DFT results

compound	space group	case	functional	γ [mJ/(mol K²)]
Ni5Al4Ge	P4/mmm, tetragonal	-	PBEsol+DMFT	9.22
LuTi2Ga4	I4/mmm, tetragonal	+1.2% uniaxial strain along [001]	PBEsol+DMFT	16.968
Ni2CoCuIn2	P3m1, trigonal	+1.5% biaxial strain in the (0001) plane	PBEsol+DMFT	19.962
WMo2O6	P42/mnm, tetragonal	-	PBEsol+DMFT	11.160
SnCo3Ge2	P6/mmm, hexagonal	-	PBEsol+DMFT	5.898
MoAg2Co	Cmcm, orthorhombic	-	PBEsol+DMFT	16.040
TaNiCo4	F-43m, cubic	-	PBEsol+DMFT	64.92
CoPt	R-3m, rhombohedral	at 9 GPa	PBEsol+DMFT	40.78